Computed values

Q: What does r²SCAN give for La11Mg9Pd4 (space group Cmmm)?
A: The cell volume (48 atoms) is 1385 Å³.

Task: estimate the HSE result for V2Ag (space group Fmmm).
Answer: unit cell volume (12 atoms) 175.3 Å³ and volume per atom 14.60 Å³

Task: estimate the rev-vdW-DF2 result for Cs4HgTeF4 (space group P3m1).
Answer: volume of the conventional unit cell (Z = 1) 299.6 Å³

Q: What does r²SCAN give for Ti3NbGa (space group P2_1/m)?
A: The volume of the conventional unit cell (10 atoms) is 168.8 Å³.

Q: What does r²SCAN give for Rb2Pt(H2O2)(CN)4 (space group C2/c)?
A: The unit cell volume (Z = 4) is 1003 Å³ and the volume per atom is 16.71 Å³.

Task: estimate the GGA-PBEsol result for V2CoC (space group R3m).
Answer: volume of the unit cell (hexagonal axes, Z = 3) 125.7 Å³

Task: estimate the r²SCAN+rVV10 result for CaBe2Cl6 (space group Cm).
Answer: unit cell volume 484.2 Å³ and number of formula units Z 2

Q: What does r²SCAN give for Ta3Mo (space group Fm-3m)?
A: The unit cell volume is 276.8 Å³, the number of formula units Z is 4 and the volume per atom is 17.30 Å³.